DFT results

At the r2SCAN level, MnSnS2 (space group R-3m) shows an E above hull of 195 meV atom⁻¹, an atomization energy per atom of 3.71 eV atom⁻¹, a total density of states (TDOS) at E_F of 0.45 per eV per atom, a Sommerfeld parameter γ from the bare DOS at E_F of 4.24 mJ/(mol K²), a calculated density of 4.63 g/cm3 and a formation enthalpy with spin-orbit coupling of -0.606 eV atom⁻¹.
According to PBEsol+DMFT, manganese zinc carbide (Mn2ZnC) (space group R-3m, rhombohedral) has a γ of 59.20 mJ/(mol K²).
At the PBEsol+DMFT level, the Hf-Mn-Ir compound Hf2Mn3Ir (space group R-3m, rhombohedral) (-3% biaxial strain in the (11-20) plane) (remark: not the ground state) shows a γ of 88.38 mJ/(mol K²).
According to r2SCAN+rVV10, amorphous Zn72Ge28 oxide (remark: a learned potential made the glass) has a phonon contribution to the entropy at room temperature of 2.67 k_B per atom and a zero-point energy of 65.0 meV atom⁻¹.
At the PBEsol+DMFT level, yttrium cobalt silicide (YCo2Si2) (space group I4/mmm, tetragonal) shows a γ of 8.015 mJ/(mol K²).
At the r2SCAN level, the Sr-Pd-In-Sn compound Sr2Pd4InSn3 (space group P-4m2, tetragonal) shows an E above hull of 0.0 meV atom⁻¹, an atomization energy per atom of 3.96 eV atom⁻¹, a total density of states (TDOS) at E_F of 0.51 per eV per atom, a Sommerfeld parameter γ from the bare DOS at E_F of 12.0 mJ/(mol K²), a calculated density of 7.65 g/cm3 and a formation enthalpy with spin-orbit coupling of -0.740 eV atom⁻¹.
At the r2SCAN level, As4Hf2NiPd3Zr (space group Pm, monoclinic) shows an E above hull of 21 meV atom⁻¹, an atomization energy per atom of 5.11 eV atom⁻¹, a total density of states (TDOS) at E_F of 0.10 per eV per atom, a Sommerfeld parameter γ from the bare DOS at E_F of 2.6 mJ/(mol K²), a calculated density of 9.72 g/cm3 and a formation enthalpy with spin-orbit coupling of -0.845 eV atom⁻¹.
According to PBEsol+DMFT, nickel germanide (Ni7Ge) (space group P-6m2, hexagonal) has a γ of 91.36 mJ/(mol K²).
According to r2SCAN, the Pd-Al compound PdAl2 (space group Fm-3m, cubic) has a mean linear thermal expansivity at room temperature of 9.360 ppm/K, an average Grüneisen parameter at room temperature of 1.536, a C_p at room temperature of 69.99 J/(mol K) and an entropy at 298.15 K of 85.77 J/(mol K).
According to r2SCAN, the Ta-Ru-Zn compound TaRu2Zn (space group P4/mmm, tetragonal) has an E above hull of 62 meV atom⁻¹, an atomization energy per atom of 5.85 eV atom⁻¹, a total density of states (TDOS) at E_F of 0.58 per eV per atom, a Sommerfeld parameter γ from the bare DOS at E_F of 5.52 mJ/(mol K²), a calculated density of 12.9 g/cm3 and a formation enthalpy with spin-orbit coupling of -0.349 eV atom⁻¹.
According to PBEsol+DMFT, the (10-10) facet of Ir-Co compound IrCo5 (space group P-62m, hexagonal) (7.5 Å film) has a γ of 100.26 mJ/(mol K²).
According to r2SCAN, hafnium platinum antimonide (Hf6PtSb2) (space group P-62m, hexagonal) has an E above hull of 0.0 meV atom⁻¹, an atomization energy per atom of 6.13 eV atom⁻¹, a total density of states (TDOS) at E_F of 0.49 per eV per atom, a Sommerfeld parameter γ from the bare DOS at E_F of 10.35 mJ/(mol K²), a calculated density of 13.16 g/cm3 and a formation enthalpy with spin-orbit coupling of -0.694 eV atom⁻¹.
At the r2SCAN, harmonic level, hafnium arsenide (HfAs) (space group Fm-3m, cubic) shows an ω_upper/ω_lower of the lowest phonon gap (r2SCAN, 1 if none) of 2.16, a r2SCAN ZPE of 26.2 meV atom⁻¹ and a vibrational entropy S_vib at 298 K (r2SCAN) of 79.2 J/(mol K).
At the r2SCAN level, La2RhAg (space group R3m) shows an E above hull of 65 meV atom⁻¹, an atomization energy per atom of 4.54 eV atom⁻¹, a total density of states (TDOS) at E_F of 0.48 per eV per atom, a Sommerfeld parameter γ from the bare DOS at E_F of 4.56 mJ/(mol K²) and a calculated density of 7.07 g/cm3.
According to r2SCAN, the Ba-Zn-Al compound Ba2Zn2Al3 (space group C2/m, monoclinic) has an E above hull of 63 meV atom⁻¹, an atomization energy per atom of 2.77 eV atom⁻¹, a total density of states (TDOS) at E_F of 0.59 per eV per atom, a Sommerfeld parameter γ from the bare DOS at E_F of 9.73 mJ/(mol K²) and a calculated density of 4.13 g/cm3.
According to r2SCAN, Sr2Ag4Zn3Sn (space group P-4m2) has an E above hull of 82 meV atom⁻¹, an atomization energy per atom of 2.52 eV atom⁻¹, a total density of states (TDOS) at E_F of 0.44 per eV per atom, a Sommerfeld parameter γ from the bare DOS at E_F of 10.3 mJ/(mol K²), a calculated density of 6.80 g/cm3 and a formation enthalpy with spin-orbit coupling of -0.242 eV atom⁻¹.
At the PBEsol+DMFT level, NiSb4Te7 (space group P-3m1, trigonal) (at 4 GPa) shows a γ of 18.72 mJ/(mol K²).
According to r2SCAN, Nb2SnC MAX phase (space group P63/mmc) has a C_V at 50 K of 20.0 J/(mol K), a C_V at 100 K of 49.2 J/(mol K), a C_V at 200 K of 73.6 J/(mol K), a C_V at 298 K of 84.4 J/(mol K), a C_V at 600 K of 95.2 J/(mol K) and a C_V at 1000 K of 98.0 J/(mol K).
According to r2SCAN, yttrium silver hafnium sulfide (YAgHfS4) (space group Imma, orthorhombic) has a S_vib at 50 K of 31.5 J/(mol K), a S_vib at 100 K of 81.9 J/(mol K), a S_vib at 200 K of 168.7 J/(mol K), a S_vib at 298 K of 230.3 J/(mol K), a S_vib at 600 K of 347.2 J/(mol K) and a S_vib at 1000 K of 434.7 J/(mol K).
According to PET-MAD, harmonic, on a structure that the potential relaxed and DFT didn't, RhZn3Sb3 (space group P21/m) has an upper-to-lower edge frequency ratio of the lowest phonon band gap (machine-learning potential, 1 if no gap) of 1, a zero-point energy from a machine-learned potential of 21.4 meV atom⁻¹ and a MLIP vibrational entropy S_vib at 298 K of 296.8 J/(mol K).
According to PBEsol+DMFT, the Mn-Pt compound Mn5Pt (space group Pmmm, orthorhombic) has a γ of 24.594 mJ/(mol K²).
At the r2SCAN, harmonic, at constant volume level, platinum indium gallium oxide (PtIn6Ga2O8) (space group Fm-3m, cubic) shows a lattice specific heat at 298 K in the harmonic approximation (r2SCAN) of 354 J/(mol K).
According to r2SCAN, the Ca-La-Co compound CaLa12Co6 (space group Im-3, cubic) has an E above hull of 74 meV atom⁻¹, an atomization energy per atom of 4.07 eV atom⁻¹, a total density of states (TDOS) at E_F of 0.84 per eV per atom, a Sommerfeld parameter γ from the bare DOS at E_F of 37.6 mJ/(mol K²) and a calculated density of 6.17 g/cm3.
According to PBEsol+DMFT, tantalum cobalt telluride (TaCoTe5) (space group Cmcm, orthorhombic) has a γ of 9.317 mJ/(mol K²).